First-principles data

| crystal | space group | method | result |
|---|---|---|---|
| AlO(OH) | Cmc21 | r2SCAN meta-GGA | cell volume 128.2 Å³; number of atoms in the cell 16 |
| Ti₃MoCo₂Si₂Ge | Pm | DFT (PBEsol) | cell volume (9 atoms) 121.4 Å³ |
| Cs₃Nb₂AsSe₁₁ | Cc | r2SCAN+rVV10 | unit cell volume 2123 Å³; number of atoms in the cell 68 |
| Y₂SbO₂ | I4/mmm | DFT (PBEsol) | unit-cell volume 190.5 Å³; number of formula units Z 2 |
| Ca₂Ti₂Ni₃Si₃ | Pm | DFT (PBE) | volume of the conventional unit cell (20 atoms) 366.8 Å³; volume per atom 18.34 Å³ |
| SrCuSF | P4/nmm | DFT-LDA | cell volume V 124.6 Å³; number of formula units Z 2 |
| K4Sn4As2BiSb | I4mm | r2SCAN meta-GGA | volume of the conventional unit cell (Z = 2) 861.0 Å³; volume per atom 35.87 Å³ |
| V₃MoAl₂C₂ | P3m1 | PET-OMat-S (machine-learned potential) | unit-cell volume (Z = 1) 99.11 Å³ |
| Mn(HSO₄)₂·H₂O | P2₁/c | r2SCAN+U+rVV10 | cell volume 647.0 Å³; number of formula units Z 4 |
| FrSrSb | P63/mmc | r2SCAN+rVV10 | unit cell volume 239.0 Å³; number of formula units Z 2; volume per atom 39.84 Å³ |
| NbNiB | Pnma | r2SCAN meta-GGA | unit-cell volume 131.3 Å³; number of atoms in the cell 12 |
| TiW | I4/mmm | HISS | volume of the conventional unit cell (16 atoms) 256.9 Å³ |